DFT results

We ran DFT-r2SCAN on the Ca-Pd-Bi compound CaPd14Bi (P4/mmm) and found that its real dielectric function ε1(633 nm) is -9.9 and its imaginary part of the dielectric constant at a wavelength of 633 nm is 18.
As measured, AlAs (F-43m) has a bulk modulus of 77 GPa (zincblende). We ran r2SCAN+D4 on zinc-blende AlAs and found that its bulk modulus B0 is 78 GPa.
When BaSr2FeO5 (Immm) is calculated with r2SCAN+U (remark: has imaginary modes; without LO-TO splitting), the ω_max(Γ) is 539 cm⁻¹.
We ran r2SCAN with HSE06 band edges on Mg incorporated on the In sublattice (MgIn) in In3PO4 (P63) and found that its number of unpaired electrons (q = +1) is 0.00, its number of unpaired electrons (q = 0) is 1 and its number of unpaired electrons (q = -1) is 0.00.
When the (110) surface of NbNi6Si (niobium nickel silicide) (Pm-3m) (no spin) is calculated with DFT-r2SCAN, the γ_surf is 2.5 J/m2.
When Na6Zn(SO4)4·2H2O (P-1) is calculated with r2SCAN+rVV10, the formation enthalpy is -1.8 eV per atom.
When the Zr-Pt-Sn compound ZrPtSn (P-62m) is calculated with DFT-HSE06, the formation enthalpy is -1.0 eV per atom.
When Cl incorporated on the O sublattice (ClO) in YB3O6 (Ibam) (site 8j at 0.07 0.16 0, in the growth that favours it most) is calculated with r2SCAN with HSE06 band edges, the formation energy E_f of the defect with charge +1 for a Fermi level at the top of the valence band is -1.83 eV, the formation energy E_f of the defect with charge 0 for a Fermi level at the top of the valence band is 3.86 eV and the formation energy E_f of the defect with charge -1 for a Fermi level at the top of the valence band is 7.95 eV.
When a film of BaSi6 on Si(001), with segregated Al is calculated with DFT-r2SCAN, the interface energy E_int is 0.26 J/m2.
When Pt7ZnBi2P2 (I4/mmm) is calculated with DFT-r2SCAN, the volume per atom is 19 Å³/atom.
When Ra2MoF8 (C2/m) is calculated with r2SCAN+U, the formation enthalpy is -3.5 eV per atom.
We ran DFT-r2SCAN on the Ba-Ca-Au compound BaCa2Au (Immm) and found that its DOS at the Fermi level (SOC included) is 0.89 per eV per atom.
When the Ti-Zn-Ga compound Ti9Zn2Ga (P4/mmm) is calculated with DFT-r2SCAN, the largest on-site spin moment (sphere-integrated) is 0.61 μB and the E(best non-AM order) − E(best AM order) is -7.8 meV per magnetic atom.
When CaMgK2I6 (calcium magnesium potassium iodide) (Pm) is calculated with rVV10, the volume per atom is 39 Å³/atom.
When Ba2CmMoO6 (P-1) is calculated with r2SCAN+U, the energy above hull (E_hull) is 0.0 meV/atom, the ρ is 7.67 g/cc, the total moment μ_tot is 0.00 μB per formula unit and the formation energy per atom including spin-orbit coupling is -2.966 eV per atom.
When amorphous B0.45N0.4H0.15 (2.411 g/cc) is calculated with r2SCAN+rVV10 (remark: a learned potential made the glass), the Cahill-Pohl minimum thermal conductivity at room temperature is 1.9 W/m-K, the Cahill-Pohl minimum thermal conductivity at high temperature is 3.6 W/m-K, the longitudinal wave velocity is 11.3 km s⁻¹ and the S-wave velocity is 6.50 km s⁻¹.